Simulation summary

| crystal | symmetry | theory | remark | electron band mass [m_0] |
|---|---|---|---|---|
| cadmium gallium tin arsenide CdGa<sub>2</sub>SnAs<sub>4</sub> | I-42m, no. 121 | r²SCAN | doubtful: the gap is so narrow that the bands may be inverted | 0.02 |
| ScSi4B18C | C2/m | r²SCAN | - | 0.84 |